We ran revPBE on Y2Ag2MgSn [P3m1, no. 156] and found that its unit cell volume is 148.4 Å³ and its number of formula units Z is 1.